compound; symmetry; system; theory; result
Ra₂AmMoO₆; Fmmm, orthorhombic; -; r²SCAN+U; mean atomic volume 15.9 Å^3/atom
BaCu2Sb2; I4/mmm; -; r2SCAN meta-GGA; "shortest Cu–Sb distance 2.66 Å; shortest Ba–Cu distance 3.52 Å"
ZnHfN₂; I-42d, tetragonal; electrons in the conduction band; r²SCAN + spin-orbit coupling; "thermoelectric power (TEP) at 900 K with doping of 1e+18 per cubic centimetre -586 μV/K; thermoelectric power (TEP) at 900 K with doping of 1e+19 per cubic centimetre -389 μV/K; thermoelectric power (TEP) at 900 K with doping of 1e+20 per cubic centimetre -203 μV/K; thermoelectric power (TEP) at 900 K with doping of 1e+21 per cubic centimetre -80 μV/K"
Mn₂SiO₄; Pnma, orthorhombic; -; HSE06 (on a learned potential's structures, which DFT didn't relax again where its forces were small, with any size correction from that potential's own relaxations, and in HSE06's lattice); HSE06 migration barrier of interstitial Cu along the lowest-energy path 0.834 eV